Simulation summary

Crystal, Symmetry, Theory, Result
Hf3TaSb, C2/m, DFT-r2SCAN, Fermi-level DOS including spin-orbit effects 0.74 per eV per atom
HfMo2Al2, #127, DFT-r2SCAN, Fermi-level DOS including spin-orbit effects 0.31 per eV per atom
VPt3, #221, DFT-r2SCAN, Fermi-level DOS including spin-orbit effects 0.94 per eV per atom; binding energy per atom relative to free atoms (SOC included) 5.53 eV atom⁻¹
Ta2PtSe6, C2/m, r2SCAN+rVV10, Fermi-level DOS including spin-orbit effects 0.16 per eV per atom
Ba2PtAuAl4, #38, DFT-r2SCAN, Fermi-level DOS including spin-orbit effects 0.51 per eV per atom
ScHfIr, #62, DFT-r2SCAN, Fermi-level DOS including spin-orbit effects 0.88 per eV per atom; binding energy per atom relative to free atoms (SOC included) 6.35 eV atom⁻¹
InSbSe2, #166, r2SCAN+rVV10, Fermi-level DOS including spin-orbit effects 0.04 per eV per atom
Hf4AlC2P, #187, DFT-r2SCAN, Fermi-level DOS including spin-orbit effects 0.36 per eV per atom; binding energy per atom relative to free atoms (SOC included) 6.77 eV atom⁻¹
SrPt3Ga6, #11, DFT-r2SCAN, Fermi-level DOS including spin-orbit effects 0.40 per eV per atom
Zr6CoBi2, #189, DFT-r2SCAN, Fermi-level DOS including spin-orbit effects 0.66 per eV per atom
SrSn2P2, #164, r2SCAN+rVV10, Fermi-level DOS including spin-orbit effects 0.017 per eV per atom
Y6GeTe5, C2/m, r2SCAN+rVV10, Fermi-level DOS including spin-orbit effects 0.45 per eV per atom